First-principles data

With the Bethe-Salpeter equation (on r2SCAN's bands), we obtain for TiGe₂O₆ in R3, No. 146 a lowest singlet exciton binding energy from the Bethe–Salpeter equation of 0.974 eV, a splitting between the lowest singlet and the lowest bright exciton of 0.000 meV, a total oscillator strength of the lowest bright exciton of 0.17 per nm³ and a ΔEST of 183.3 meV.

With the Bethe-Salpeter equation (on r2SCAN's bands), we obtain for Be3HCl5 in Cc (gap: HSE06) a lowest singlet exciton binding energy from the Bethe–Salpeter equation of 1.805 eV, a splitting between the lowest singlet and the lowest bright exciton of 276 meV, a total oscillator strength of the lowest bright exciton of 0.39 per nm³, an oscillator strength of the first bright exciton along its strongest polarization direction of 1.2 per nm³ and a ΔEST of 265.4 meV.

Calculations on SiB3N3H4 in C2 with the Bethe-Salpeter equation (on r2SCAN's bands) yield a lowest singlet exciton binding energy from the Bethe–Salpeter equation of 1.143 eV, a splitting between the lowest singlet and the lowest bright exciton of 0.000 meV, an E(first non-dark singlet) − E(S1) of 0.000 meV, a total oscillator strength of the lowest bright exciton of 6.05 per nm³, an oscillator strength of the first bright exciton along its strongest polarization direction of 18.1 per nm³ and a ΔEST of 105.2 meV.

With the Bethe-Salpeter equation (on r2SCAN's bands), we obtain for K₂LiNbO₄ in P2₁, No. 4 a lowest singlet exciton binding energy from the Bethe–Salpeter equation of 2.056 eV, a splitting between the lowest singlet and the lowest bright exciton of 279 meV, an E(first non-dark singlet) − E(S1) of 88 meV, a total oscillator strength of the lowest bright exciton of 0.12 per nm³, an oscillator strength of the first bright exciton along its strongest polarization direction of 0.3 per nm³ and a ΔEST of 350.5 meV.